First-principles data

Calculations on In2BiSbS6 in Pmn21 with PBEsol+D3 (remark: doubtful: it includes the strain energy of another functional's geometry) yield an energy of mixing from InSbS3 and InBiS3 in the Pnma structure of 2.725 meV/atom.